Computed values

1. As$_3$AuPt$_4$Sr$_2$ in No. 115: DFT (r2SCAN) principal EFG component V$_{zz}$ at the Sr site 0.69 ×10²¹ V/m², absolute value of eQV_zz/h at the strontium nucleus 5.12 MHz, highest ν$_{NQR}$(Sr) 0.850 MHz
2. Ga$_5$NiY in No. 123: DFT (r2SCAN) reflectance at a wavelength of 450 nm 62 %, reflectance at a wavelength of 550 nm 61 %, reflectance at a wavelength of 633 nm 58 %, reflectance at a wavelength of 650 nm 58 %
3. Ba$_2$CaO$_6$U in No. 14, CB electrons: HSE06 with spin–orbit coupling (remark: The electrons are so heavy that they may hop rather than move in bands, which the calculation assumes) thermoelectric power at 600 K and a carrier density of 1e+18 cm⁻³ -816 μV K⁻¹, thermoelectric power at 600 K and a carrier density of 1e+19 cm⁻³ -617 μV K⁻¹, thermoelectric power at 600 K and a carrier density of 1e+20 cm⁻³ -418 μV K⁻¹, thermoelectric power at 600 K and a carrier density of 1e+21 cm⁻³ -213 μV K⁻¹
4. trirutile Bi$_2$MgO$_6$, +2% axial strain in the [001] direction: DFT (PBEsol) E$_{strain}$ 3.158 meV per atom, σ (uniaxial, tension positive) 3.905 GPa
5. Cd$_8$SeTe$_7$ in No. 216, (100) slab, outermost layer a half layer of Cd, subsurface 4 Te, from the bulk band edges: r2SCAN+rVV10 valence band maximum below the vacuum level 5.32 eV
6. CsF$_6$HgRh in No. 149: r2SCAN with spin–orbit coupling valence-band split-off energy 0.22 eV, energy separation of the spin-split valence bands 220 meV, CB spin splitting 0.00 meV
7. NASICON-type BaO$_{24}$P$_6$Ti$_4$: DFT (r2SCAN) vibrational frequency with the highest IR intensity 973 cm^-1, highest infrared intensity among the vibrational modes 12738 km/mol, ΣI_IR 56336 km/mol, largest ω$_{LO}$ among the polar modes 1238 cm^-1
8. S$_2$Se$_3$Sn$_3$W in No. 156: hybrid DFT (HSE06) theoretical bandgap energy 0.00 eV
9. Ti3VAl2 in Cmmm: r2SCAN with spin–orbit coupling spin-only saturation magnetization μ₀M_s 0.10 T
10. Sc9Ga3O2 in P-3m1: DFT (r2SCAN) interstitial electron count per f.u. 0.59
11. Al$_8$Mo$_2$W in No. 12: DFT (r2SCAN) heat of formation -0.31 eV atom⁻¹
12. hexagonal BLiMnO$_3$: r2SCAN+U heat of formation -2.44 eV atom⁻¹
13. Ta$_{0.55}$Hf$_{0.27}$Zr$_{0.1}$Nb$_{0.08}$O$_{2.31}$ glass: r2SCAN+rVV10 (remark: a learned potential made the glass) dens. 7.45 g/cc
14. TaCuAg2Te4 in P-42m, no. 111: r2SCAN and r2SCAN+rVV10 high-frequency dielectric constant ε$_∞$ 7.41, ionic contribution to the dielectric constant 0.45, real part of the refractive index 2.72, birefringence magnitude 0.145, reflectivity below the band gap 0.214, electronic polarizability 38.6 Å³ per formula unit
15. C$_2$RhSTi$_4$ in No. 187: DFT (r2SCAN) resistivity–mean free path product along the worst axis 58.1 ×10⁻¹⁶ Ω m²
16. HfO$_6$SbY in No. 149: DFT (PBEsol) lowest zone-centre optic mode frequency (negative when imaginary) 83.41 cm^-1, mean high-frequency relative permittivity 4.214, static refractive index n(0) averaged over directions 2.053, birefringence (n$_e$ − n$_o$) -0.180
17. CdSe$_3$TeZn$_3$ in No. 8, -3% axial strain in the [001] direction: DFT (r2SCAN) lowest zone-centre optic mode frequency (negative when imaginary) 32.42 cm^-1
18. Er$_3$GaS$_6$ in No. 36: DFT (r2SCAN) (remark: 4f levels left out) energy above the ground-state hull 0.0 meV per atom, mass per unit volume 5.71 g/cc [experiment: density = 5.83 g/cm³ (orthorhombic, X-ray density)]
19. HfZr2VN4 in Pmmm: DFT (PBEsol) lowest zone-centre optic mode frequency (negative when imaginary) 99.63 cm^-1
20. CoPRh in No. 62: DFT (r2SCAN) principal EFG component V$_{zz}$ at the P site -2.28 ×10²¹ V/m², EFG asymmetry parameter η at the P site 0.35
21. BeCd$_3$Te$_4$ in No. 121, Cd$_{\mathrm{i}}$ center, at the defect's most favorable μ limit: r2SCAN+rVV10 with HSE06 band edges (remark: further charges may be stable) defect formation energy with E$_F$ halfway between the VBM and CBM 2.07 eV
22. Pt$_2$Sc$_2$Sn in No. 127: DFT (r2SCAN) DOS at E$_F$ 0.51 per eV per atom
23. AlNbO4 in P2/c, (11-1) surface: DFT (r2SCAN) specific surface energy 1.05 J m⁻²
24. EuO$_2$ in No. 12: DFT (r2SCAN) cell volume per atom 13.7 Å^3/atom
25. SrMg(CO3)2 in R-3: DFT (r2SCAN) valence-band hole effective mass within the ab plane 4.7 m_e, hole mass parallel to the c-axis 46 m_e
26. BaPt$_3$Si in No. 99: DFT (r2SCAN) imaginary part of the relative permittivity at 633 nm 20
27. AgAu2Zn2 in P4/mbm: DFT (r2SCAN) theoretical SOC-corrected band gap 0.00 eV
28. erniggliite (As$_2$S$_6$SnTl$_2$), at T = 300 K: r2SCAN+rVV10 median speed of heat-carrying phonons along the lowest-κ direction 1.3 km/s, median lifetime of phonons carrying heat along the worst-conducting direction 11 ps
29. AgF$_4$Li in No. 15: DFT (r2SCAN) shortest Ag–F distance 1.93 Å, shortest Li–F distance 1.97 Å
30. Pd2MnIn in P4/mmm: DFT (r2SCAN) heat of formation -0.54 eV atom⁻¹
31. CoS$_4$Zr$_2$ in No. 8: OFR2 mean density of states in a window of roughly ±0.4 eV centred on E$_F$ 0.337 states/eV per atom, degree of spin polarisation around E$_F$ -70.71 %, maximum local spin moment 1.060 μ_B
32. Fd-3m ZnGa$_2$O$_4$(100)/Pnnm FeAs$_2$(101): r2SCAN+rVV10 shortest film–substrate distance 1.95 Å, dipole-induced potential shift at the interface 0.900 eV